DFT results

| Compound | Symmetry | System | Method | Vacuum work function [eV] |
|---|---|---|---|---|
| TaAsTe | Immm, no. 71 | (001) slab, 12.9 Å thick film | GGA-PBEsol | 4.70 |